YPtGa5 (P4/mmm); DFT (r2SCAN); highest vibration at Γ, without the longitudinal shift: 226 cm⁻¹; lowest optical vibration: 80 cm⁻¹; frequency of Y in step with its own copies: 153 cm⁻¹
LiUN2 (I4_1/amd); DFT (r2SCAN); highest vibration at Γ, without the longitudinal shift: 512 cm⁻¹; share of the strongest infrared line in the strength of all: 58 %; strength of the strongest infrared line: 4785 km/mol per formula unit; strength per volume of all the infrared lines: 153.64 km/mol per Å³; frequency of the strongest infrared line: 455 cm⁻¹